Calculated properties

Formula & Symmetry & Case & Theory & Result \\
\hline
La2PdAl4Ge2 & I4/mmm & - & r²SCAN & Vzz(La) 5.17 ×10²¹ V/m²; lanthanum electric field gradient (EFG) asymmetry parameter 0.00; magnitude of the La quadrupole coupling constant 25.7 MHz; highest NQR transition frequency for La 5.52 MHz; Vzz(Pd) 1.07 ×10²¹ V/m²; palladium electric field gradient (EFG) asymmetry parameter 0.00 \\
RbPaS3 & Pm-3m & - & r2SCAN+rVV10 & nearest-neighbour bond length d(Pa–S) 2.62 Å; nearest-neighbour bond length d(Rb–S) 3.70 Å \\
perovskite CoRbF₃ & - & at 300 K & r2SCAN+U & phonon thermal conductivity 4.0 W/m·K; phonon thermal conductivity of the isotopically pure crystal 4.0 W/m·K; lattice thermal conductivity of a polycrystal with 100 nm grains 3.4 W/m·K; phononic thermal diffusivity 1.5 mm²/s; heat capacity at constant volume (Cv) 2.66 MJ/(m³ K); anharmonic phonon line width in % of frequency (heat-capacity-weighted average) 3.5 \\
YCrO3 & Pnma & - & r2SCAN+U & shear modulus 106 GPa; elastic modulus 272 GPa \\